Q: What does r²SCAN give for V3PtBe8 (space group P3m1)?
A: The magnetic moment per atom is 0.09 μ_B/atom.

Q: What does r2SCAN with HSE06 band edges give for the point defect H_i in bismuth tin oxide Bi12SnO20 (space group I23) (in the growth that favours it most)?
A: The ΔHf (EF = E_VBM + Eg/2) is 0.16 eV.

Task: estimate the r²SCAN result for Ti6MnAs2 (space group P-62m).
Answer: μ0M 0.29 T and Fermi-level spin polarization 8 %

Q: What does r2SCAN+U give for CuCrTeO6 (space group P42nm)?
A: The calculated electronic band gap is 0.00 eV.

Q: What does r²SCAN give for ordered Ba0.5Sr0.5 (space group Cmmm)?
A: The hull distance is 2 meV atom⁻¹, the crystal binding energy relative to isolated atoms is 1.93 eV/atom, the total density of states (TDOS) at EF is 0.67 per eV per atom and the crystal density is 3.03 g cm⁻³.

Task: estimate the r2SCAN+rVV10 result for the magnesium beryllium telluride MgBeTe2 (space group I-42d).
Answer: shortest Be–Te bond length 2.46 angstrom and shortest Mg–Te bond length 2.78 angstrom

Task: estimate the r2SCAN+SOC result for HgGeS (space group Pmmn) (remark: The undoped crystal's own electrons and holes change the coefficient by 10 μV/K or more up to 10²⁰ per cm³ at 300 K, up to 10²⁰ at 600 K and up to 10²⁰ at 900 K, and the second set's often at heavier doping and lower temperature too. Those values, of which some even have their sign reversed, hang on the overlap, and on giving electrons and holes the same relaxation time. r2SCAN can close a real gap. HSE06 gives these bands no gap).
Answer: undoped thermopower at room temperature with ∇T along c -2 μV K⁻¹, undoped thermopower at 600 K with ∇T along c -7 μV K⁻¹ and undoped thermopower at 900 K with ∇T along c -23 μV K⁻¹

Q: What does PBEsol give for Cd2SnSe3S (space group Cm) (+3.6% uniaxial strain along [001])?
A: The me* is 0.14 m_0.